DFT results

1. MgPd8Au2 [C2/m]: r2SCAN meta-GGA atomic volume 15.5 Å3/atom
2. Mn4Ir3Ga [Pmmm]: r2SCAN meta-GGA atomic volume 13.9 Å3/atom
3. Ni0.667Mg0.333Ta2O6 [P42/mnm], chemically disordered alloy: r2SCAN+U atomic volume 11.3 Å3/atom
4. Sc2HfAu [P4/mmm]: DFT-LDA atomic volume 19.6 Å3/atom